Q: What does r2SCAN+rVV10 give for melt-quenched amorphous Si0.78Al0.22O1.351N0.359 (remark: a learned potential made the glass)?
A: The mean Born charge (Al) is 2.71 e, the mean Born charge (N) is -2.06 e, the mean Born charge (O) is -1.74 e and the mean Born charge (Si) is 3.19 e.

Task: estimate the DFT-r2SCAN result for Ag4SrBa [Immm, no. 71].
Answer: width of hyperbolic range 0.00 eV and mean interband ε2 from 800 to 2500 nm 22

Q: What does DFT-r2SCAN give for CoMoTa2 [P4/mmm, no. 123]?
A: The mean Bader charge (Ta) is 0.75 e, the mean Bader charge (Mo) is -0.62 e and the mean Bader charge (Co) is -0.87 e.

Q: What does DFT-r2SCAN give for Ca3Ge2N2 [P2_1/m, no. 11]?
A: The states at the Fermi level is 0.13 per eV per atom.

Task: estimate the DFT-r2SCAN result for SnY [Cmcm, no. 63].
Answer: log moment slope with log volume 0.54 and hydrostatic bulk modulus 67.9 GPa

Q: What does DFT (LDA) give for divanadium carbide (V2C) [R-3m, no. 166]?
A: The lowest optical phonon at the zone centre (negative if imaginary) is 257.0 cm⁻¹.

Q: What does PET-OMat-S (machine-learned potential) give for Pb3S2Se [C2/c, no. 15] (-2.4% biaxial strain parallel to (001), zero out-of-plane strain)?
A: The lowest optical phonon at the zone centre (negative if imaginary) is 42.35 cm⁻¹.

Q: What does DFT-r2SCAN give for CuYSrSeS2 [Cmcm, no. 63] (remark: has imaginary modes)?
A: The most imaginary phonon frequency is -30 cm-1, the highest phonon frequency is 305 cm-1 and the highest longitudinal phonon frequency at gamma is 305 cm-1.